At the r2SCAN+rVV10 level, P42/mnm MgF2(100) on Fm-3m ZrN(100) (remark: an idealized interface; this method failed its lab check) shows a frozen-ion A/C of the interface of -4.3 m²/F and a clamped-ion EOT penalty of -1.5 Å.
According to r2SCAN+rVV10, SiO2(101) (P4_12_12) (distorted by relaxation) grown on Ti(0001) (remark: an idealized interface; this method failed its lab check) has a frozen-ion A/C of the interface of -3.5 m²/F and a clamped-ion EOT penalty of -1.2 Å.
At the r2SCAN+rVV10 level, Pca21 HfO2(110) on Fm-3m Ag(110) (remark: an idealized interface; this method failed its lab check) shows a frozen-ion A/C of the interface of 1.4 m²/F and a clamped-ion EOT penalty of 0.5 Å.